{"compound": "NbCuO3", "space_group": "No. 12", "method": "PBE", "total magnetic moment per formula unit [μB]": 0.00}
{"compound": "PdMn3N antiperovskite", "method": "r2SCAN", "total spin moment [μB per formula unit]": 0.00}
{"compound": "MoHgF3", "space_group": "No. 221", "method": "PBE", "magnetic moment per formula unit [μB]": 0.00}
{"compound": "PaLaCs2S4", "space_group": "No. 10", "method": "r2SCAN+rVV10", "magnetic moment per formula unit [μB]": 0.00}
{"compound": "ScCdCuTl2Te4", "space_group": "No. 160", "method": "r2SCAN", "total magnetic moment [μB/formula unit]": 0.00}
{"compound": "IrLiSb", "space_group": "No. 129", "method": "r2SCAN", "net moment [μB/formula unit]": 0.00}
{"compound": "In2SnTe3", "space_group": "P-3m1", "method": "r2SCAN+rVV10", "total magnetic moment per formula unit [μB]": 0.00}
{"compound": "CoSrKH6", "space_group": "No. 186", "method": "PBE", "total magnetic moment [μB per formula unit]": 0.00}